Computed values

ErIr3B2 [P6/mmm]
functional: r²SCAN
superconducting gap parameter Δ without local 4f moments: 1.1 meV
relative width of the SC gap distribution (4f moments ignored): 93 %
London penetration depth λL without 4f magnetic moments: 64 nm
superconducting coherence length without 4f magnetic moments: 51 nm
renormalized Sommerfeld coefficient γ0(1 + λep): 8.9 mJ/(K² mol of formula units)
total DOS at the Fermi level (both spins): 0.30 per eV per atom

Pr3Ni4Ge4 [Immm]
functional: r²SCAN
superconducting gap parameter Δ without local 4f moments: 0.42 meV
relative width of the SC gap distribution (4f moments ignored): 71 %
London penetration depth λL without 4f magnetic moments: 69 nm
superconducting coherence length without 4f magnetic moments: 110 nm
renormalized Sommerfeld coefficient γ0(1 + λep): 32 mJ/(K² mol of formula units)
total DOS at the Fermi level (both spins): 0.75 per eV per atom